{"compound": "TaW₂", "space_group": "#227", "method": "HSE06", "volume of the unit cell [Å³]": 413.3, "number of atoms in the cell": 24}
{"compound": "YCu₂", "space_group": "#74", "method": "r²SCAN", "volume of the unit cell [Å³]": 212.0, "number of atoms in the cell": 12}
{"compound": "InGaBP3", "space_group": "P3m1", "method": "PET-OMAD-S (machine-learned potential)", "volume of the unit cell [Å³]": 112.0, "number of formula units Z": 1, "volume per atom [Å³]": 18.67}
{"compound": "La2SbS5", "space_group": "Pbam", "method": "HSE06", "volume of the unit cell (16 atoms) [Å³]": 363.2, "volume per atom [Å³]": 22.70}
{"compound": "AgSeS₂", "space_group": "#5", "method": "PBE", "volume of the unit cell (Z = 4) [Å³]": 391.0, "volume per atom [Å³]": 24.44}
{"compound": "Ti₄MoNi₃", "space_group": "#25", "method": "r²SCAN", "volume of the unit cell (8 atoms) [Å³]": 114.4}
{"compound": "BaMn(CO₃)F₂", "space_group": "#176", "method": "r2SCAN+rVV10", "volume of the unit cell (Z = 2) [Å³]": 201.3}
{"compound": "wurtzite LiCl", "method": "LDA", "volume of the unit cell [Å³]": 75.51, "number of atoms in the cell": 4}
{"compound": "TlCu₂S₂", "space_group": "#139", "method": "r2SCAN+rVV10", "volume of the unit cell (10 atoms) [Å³]": 187.4}
{"compound": "MgHgZnTe₃", "space_group": "#44", "method": "MACE-MPA-0 (machine-learned potential)", "volume of the unit cell (12 atoms) [Å³]": 406.1}
{"compound": "ZrRu2Ge", "space_group": "P4/mmm", "method": "MS2", "volume of the unit cell (4 atoms) [Å³]": 60.25}
{"compound": "NiAs-type BiNi", "space_group": "P63/mmc", "method": "PBE", "volume of the unit cell [Å³]": 80.08, "number of atoms in the cell": 4}